Simulation summary

| formula | space group | method | average high-frequency dielectric constant ε∞ | ⟨ε_static⟩ | mean energy ⟨ħω⟩ of the polar phonon modes [meV] | average phonon energy [meV] |
|---|---|---|---|---|---|---|
| triclinic Tl2SiSe3 | No. 2 | r2SCAN | 7.50 | 19.6 | 13 | 17 |